Calculated properties

| crystal | symmetry | method | calcium 3d density of states at the Fermi energy per eV per calcium atom | palladium 4d density of states at the Fermi energy per eV per palladium atom | antimony 5s density of states at the Fermi energy per eV per antimony atom | antimony 5p density of states at the Fermi energy per eV per antimony atom |
|---|---|---|---|---|---|---|
| CaPd<sub>5</sub>Sb<sub>3</sub> | Cmcm, orthorhombic | DFT (r2SCAN) | 0.24 | 0.27 | 0.038 | 0.50 |